crystal & space group & theory & melting temperature Tm calculated with a foundation potential [K] & heat of fusion by a universal potential [kJ/mol] & ΔV/V on melting (uMLIP) [%] \\
\hline
In4AgCa & Cmcm & PET-MAD, by thermodynamic integration & 591 & 49.8 & 3.1 \\